Within r2SCAN, intermetallic HfPb$_{2}$ (P4/nmm, #129) is found to have a unit-cell volume of 156.3 Å³, a number of atoms in the cell of 6 and a volume per atom of 26.05 Å³.

calcite-type titanium borate (R$\bar{3}$c, #167) was studied in PET-OMat-S (machine-learned potential), where its volume of the conventional unit cell (hexagonal axes) equals 288.9 Å³ and its number of formula units Z equals 6.

Within HSE12s, intermetallic TiNi$_{6}$Ga (P4/mmm, #123) is found to have a volume of the unit cell (8 atoms) of 88.71 Å³ and a volume per atom of 11.09 Å³.

La$_{2}$HfN$_{2}$S$_{2}$ (P$\bar{6}$m2, #187) was studied in MACE-MPA-0 (machine-learned potential), where its cell volume equals 141.9 Å³ and its number of atoms in the cell equals 7.

Within PET-MAD-S 1.6 (machine-learned potential), YSc$_{3}$Al$_{4}$Ge$_{4}$ (yttrium scandium aluminum germanide) (Cm, #8) is found to have a unit cell volume of 444.5 Å³ and a number of atoms in the cell of 24.

Within r2SCAN, CrCdO$_{6}$I (P$\bar{3}$1c, #163) is found to have a unit-cell volume (18 atoms) of 218.6 Å³.

Within r2SCAN, NiSi$_{2}$ (nickel disilicide) (Fm$\bar{3}$m, #225) is found to have a unit cell volume of 156.1 Å³ and a number of formula units Z of 4.

intermetallic NbAgCo$_{4}$ (F$\bar{4}$3m, #216) was studied in optPBE-vdW, where its volume of the conventional unit cell (24 atoms) equals 307.2 Å³ and its volume per atom equals 12.80 Å³.

Within r2SCAN, Ac$_{5}$Rh$_{2}$O$_{12}$ (actinium rhodium oxide) (C2/m, #12) is found to have a cell volume V (38 atoms) of 632.3 Å³ and a volume per atom of 16.64 Å³.

rock-salt ytterbium monoselenide was studied in PET-OMat-S+D3(BJ) (machine-learned potential), where its cell volume V (Z = 4) equals 173.5 Å³.

Within HISS, Cd$_{2}$Fe$_{3}$Si (cadmium iron silicide) (R$\bar{3}$m, #166) is found to have a cell volume (hexagonal axes) of 278.7 Å³ and a number of formula units Z of 3.

Within PBE, Cd$_{5}$MnSe$_{2}$Te$_{4}$ (Cm, #8) is found to have a volume of the unit cell of 796.0 Å³ and a number of atoms in the cell of 24.

Within PBEsol, TiNi3 (P63/mmc) is found to have a volume of the conventional unit cell (Z = 2) of 90.03 Å³ and a volume per atom of 11.25 Å³.

Within HSE06, Ba4Ag (Pm-3m) is found to have a unit cell volume of 303.1 Å³ and a number of atoms in the cell of 5.

Cd4HgTe5 (R3m) was studied in Stillinger-Weber (force field), where its unit cell volume (hexagonal axes, 30 atoms) equals 1018 Å³.

ZrSn2O4 (P4/mmm) was studied in r²SCAN+rVV10, where its unit cell volume (Z = 1) equals 128.1 Å³.